First-principles data

formula, symmetry, functional, result
Lu(OH)3, P6322, r²SCAN+D4, conventional cell volume (14 atoms) 142.5 Å³
Hg₂Pt, "P4/mmm, no. 123", r²SCAN0, conventional cell volume (Z = 1) 65.79 Å³
LaHfO₆As, "P-1, no. 2", r²SCAN+rVV10, conventional cell volume (18 atoms) 235.1 Å³
In₃Se₂S, "P3m1, no. 156", HSE06+D3, conventional cell volume (Z = 2) 348.1 Å³
CrRbS₂O₈, "P-3, no. 147", vdW-DF2, conventional cell volume 173.6 Å³; number of atoms in the cell 12; volume per atom 14.47 Å³
Al₃Au₅, "P4/mmm, no. 123", MS-B86bl, conventional cell volume (8 atoms) 129.3 Å³
Na4BaS2Br2, P4/mmm, PBE, conventional cell volume (9 atoms) 292.2 Å³
Al₃Mg₅CaNa₃P₈, "P1, no. 1", r2SCAN, conventional cell volume (20 atoms) 417.2 Å³
K4CuIn5Se10, I-4, r²SCAN+rVV10, conventional cell volume (40 atoms) 1166 Å³
ScIBr2, C2/m, rev-vdW-DF2, conventional cell volume (16 atoms) 527.4 Å³
CsSe₄S₅, "P-1, no. 2", r²SCAN+rVV10, conventional cell volume (20 atoms) 607.2 Å³
Ga₃CuAs₂Se₂, "P-4m2, no. 115", r2SCAN, conventional cell volume 178.4 Å³; number of formula units Z 1
TiVCu, P4/nmm, r2SCAN, conventional cell volume (6 atoms) 84.00 Å³
NbCsBr₃, "P6₃/mmc, no. 194", PBE, conventional cell volume 336.7 Å³; number of atoms in the cell 10; volume per atom 33.67 Å³
Rh₂YB, "Cmcm, no. 63", r2SCAN, conventional cell volume (Z = 4) 243.0 Å³
CdNa₂SiSe₄, "Pmn2₁, no. 31", r2SCAN, conventional cell volume (Z = 2) 451.7 Å³
CaZrIr2, P4/mmm, PET-OMat-S (machine-learned potential), conventional cell volume 76.83 Å³; number of atoms in the cell 4; volume per atom 19.21 Å³
MoGeO₄, "I4₁md, no. 109", r2SCAN, conventional cell volume 250.3 Å³; number of formula units Z 4
Sr3CaPb2Sn2O12, P1, HSE06, conventional cell volume 272.9 Å³; number of atoms in the cell 20
GeGaSbSe, "P3m1, no. 156", r²SCAN+rVV10, conventional cell volume 109.4 Å³; number of formula units Z 1
Nb₂HfN₃, "I4/mmm, no. 139", LDA, conventional cell volume 126.9 Å³; number of formula units Z 2; volume per atom 10.58 Å³
PtVSSe₃, "P3m1, no. 156", r²SCAN+D3(BJ), conventional cell volume (Z = 1) 120.6 Å³
spinel Ga₂MnO₄, -, PET-OMat-S (machine-learned potential), conventional cell volume (56 atoms) 633.9 Å³; volume per atom 11.32 Å³
Nb4S3Te5, Pm, rev-vdW-DF2, conventional cell volume 292.6 Å³; number of atoms in the cell 12; volume per atom 24.39 Å³